Ba2O(SO4) (space group C2/m) | DFT (r2SCAN) | B/G ratio: 2.54 | longitudinal wave velocity: 3.46 km s⁻¹ | transverse acoustic velocity: 1.76 km s⁻¹ | Debye-averaged speed of sound: 1.97 km s⁻¹ | Debye temperature (Θ_D): 225 K | glass limit of κ_lat: 0.57 W m-1 K-1
CaMg2As2 (space group P-3m1) | DFT (r2SCAN) | Ca RMS displacement per axis at 298 K: 0.099 angstrom | Mg RMS displacement per axis at 298 K: 0.096 angstrom | As RMS displacement per axis at 298 K: 0.085 angstrom
Ti2Ni2GaSb (space group I-42d), point defect H_i, in the growth that favours it most | r²SCAN with HSE06 band edges | formation energy for E_F in the middle of the band gap: 0.70 eV
Zr2Cu3Al (space group P63/mmc) | DFT (r2SCAN) | Fermi-level density of states: 0.65 per eV per atom
YAlSe3 (space group Pm) | r²SCAN+rVV10 and r²SCAN (remark: signs depend on the cell's orientation) | piezoelectric charge constant (d31): -3.5 pC/N | piezoelectric charge constant (d32): 2.3 pC/N | piezoelectric charge constant (d33): 2.6 pC/N | piezoelectric charge constant (d35): 4.1 pC/N
Sr4Ag3Mn2O4S4 (space group Ibam) | DFT (r2SCAN) | volume: 17.7 Å^3/atom
Y6PtSb2 (space group P-62m) | r²SCAN+rVV10 | formation enthalpy: -0.99 eV/atom
lithium hafnate (space group C2/c), point defect V_O, site 8f at 0.23 0.42 0.51 | r²SCAN with HSE06 band edges | ε(2+/1+) − E_v: 3.69 eV | E_c − ε(2+/1+): 2.32 eV | ε(1+/0) − E_v: 4.57 eV | E_c − ε(1+/0): 1.45 eV | ε(0/1-) − E_v: 5.88 eV
Rb2SnIrO6 (space group Fm-3m) | hybrid DFT (HSE06) | computed smallest direct band-gap energy E_g,dir: 1.50 eV | mass density: 7.44 g cm⁻³
NiFeHTeO6 (space group P21) | r²SCAN+U | volume: 9.9 Å^3/atom
InAlCrF6 (space group C2) | r²SCAN+U | first moment of the normalized indium partial phonon density of states: 55 1/cm | first moment of the normalized aluminum partial phonon density of states: 446 1/cm | first moment of the normalized chromium partial phonon density of states: 224 1/cm | first moment of the normalized fluorine partial phonon density of states: 299 1/cm
RbSbF5 (space group P1) | DFT (r2SCAN) | shortest Sb–F distance: 1.89 angstrom | shortest Rb–F distance: 2.75 angstrom